First-principles data

With r²SCAN, we obtain for Ba₃ZrRu₂O₉ (P3̄m1) a cell volume of 201.9 Å³, a number of formula units Z of 1 and a volume per atom of 13.46 Å³.

Calculations on Ni₂CuSn₄ (R3̄m) with PET-OMat-S (machine-learned potential) yield a unit cell volume (hexagonal axes, 21 atoms) of 403.3 Å³ and a volume per atom of 19.21 Å³.

With rVV10, we obtain for Pt₃MoSe₂Te₆ (P3m1) a unit cell volume of 310.9 Å³ and a number of formula units Z of 1.

Calculations on SrMoF₆ (R3̄) with PBEsol yield a unit-cell volume (hexagonal axes, 24 atoms) of 492.6 Å³ and a volume per atom of 20.53 Å³.

Calculations on VSi₅C₆ (P3m1) with MS-B86bl yield a unit cell volume (12 atoms) of 128.5 Å³.

Calculations on CsRbAgAs (P2₁/m) with MACE-MPA-0 (machine-learned potential) yield a unit cell volume (8 atoms) of 288.5 Å³.

With r²SCAN, we obtain for RbSrI3 (Cmcm) a cell volume V (Z = 4) of 922.2 Å³.

Calculations on MnP-type iridium monosilicide with SG4 yield a volume of the unit cell of 111.4 Å³ and a number of formula units Z of 4.

Calculations on CaZn (Pm3̄m) with r²SCAN+rVV10 yield a cell volume (Z = 1) of 48.04 Å³.

With r²SCAN, we obtain for Au₂InGa₂ (P6₃/mmc) a volume of the unit cell of 201.8 Å³ and a number of formula units Z of 2.

Calculations on PbFe₂Te₄ (C2/m) with r²SCAN+rVV10 yield a cell volume of 431.6 Å³ and a number of atoms in the cell of 14.

With PBE, we obtain for Ta3Si4C5Ge2 (Cm) a unit-cell volume of 385.9 Å³ and a number of formula units Z of 2.

With PET-MAD-S 1.6 (machine-learned potential), we obtain for Li3ScF2Cl4 (I4/mmm) a unit cell volume (20 atoms) of 502.6 Å³ and a volume per atom of 25.13 Å³.

With PBEsol, we obtain for Mg₄SSe₃ (Cm) a conventional cell volume of 403.3 Å³ and a number of formula units Z of 2.

Calculations on NH₂Cl₃ (P2₁/m) with r²SCAN+D4 yield a unit-cell volume (Z = 2) of 210.2 Å³.

Calculations on Na₂ZrSe₃ (C2/m) with r²SCAN yield a unit cell volume (Z = 4) of 575.0 Å³.